[r2SCAN meta-GGA] SnGe₄SiN₈ (R3m) (remark: doubtful: two programs disagree under PBEsol): formation enthalpy = -0.1 eV/atom
[r2SCAN meta-GGA] NaSrBiO₃ (P2₁/m): me*[010] = 0.44 m₀, electron effective mass at 5° from the normal to the ab plane = 1.2 m₀, effective mass of electrons at an angle of 5° to the crystallographic a axis = 8.3 m₀
[r2SCAN+U and HSE06] CuNiV₄O₁₂ (C2): C11 = 137 GPa, C12 = 59.5 GPa, C13 = 52.2 GPa, C22 = 103 GPa, C23 = 46.8 GPa, C33 = 117 GPa
[r2SCAN with spin–orbit coupling] CsRb2InI4 (P2/m): spin splitting ΔEVB = 0.00 meV, k-linear spin-splitting coefficient of the valence band = 0.00 eV Å, conduction-band spin splitting = 0.00 meV, k-linear conduction-band spin-splitting coefficient = 0.00 eV Å